DFT-PBEsol predicts that cerium nickel germanide (CeNi₂Ge₂) (space group I4/mmm) has a unit cell volume (Z = 2) of 160.8 Å³ and a volume per atom of 16.08 Å³.
DFT-r2SCAN predicts that Tb₂Mg₂Ru intermetallic (space group I4/mmm) has a unit cell volume of 238.4 Å³, a number of formula units Z of 2 and a volume per atom of 23.84 Å³.
DFT-PBEsol predicts that Al2SbP (space group P-4m2) has a unit-cell volume of 98.23 Å³ and a number of formula units Z of 1.
DFT-PBEsol gives SrCl2 (space group I41/amd) a cell volume V of 436.4 Å³ and a number of atoms in the cell of 12.
DFT-r2SCAN gives Nb2MoO8 (space group Cmm2) a unit-cell volume (22 atoms) of 308.2 Å³.
r2SCAN+rVV10 gives SnCdCu₂Te₂Se₂ (space group C2) a unit cell volume (Z = 2) of 429.6 Å³ and a volume per atom of 26.85 Å³.
r2SCAN+D3(BJ)-ATM predicts that C₄H₃N₃ (space group Pc) has a unit-cell volume of 209.8 Å³, a number of formula units Z of 2 and a volume per atom of 10.49 Å³.
DFT (LDA) gives beryllium mercury sulfide (BeHg₃S₄) (space group P4̄3m) a cell volume (Z = 1) of 171.4 Å³.
DFT-PBE predicts that SiNCl (space group Pca2₁) has a unit cell volume of 238.4 Å³, a number of formula units Z of 4 and a volume per atom of 19.87 Å³.
r2SCAN+rVV10 gives cadmium beryllium selenide (CdBeSe₂) (space group P4₁2₁2) a volume of the unit cell of 364.8 Å³ and a number of atoms in the cell of 16.
DFT-HSE06 gives SnCdAg₂S₂Se₂ (space group Fmm2) a unit cell volume of 846.4 Å³ and a number of formula units Z of 4.
vdW-DF3-opt2 gives P-phase NbNaO₃ a unit-cell volume (Z = 8) of 475.2 Å³.